Computed values

Task: estimate the r²SCAN result for ordered Sr0.25Ca0.75HfO3 (No. 6).
Answer: average Bader charge of Sr 1.60 e, average Bader charge of Ca 1.60 e, average Bader charge of Hf 2.69 e and average Bader charge of O -1.43 e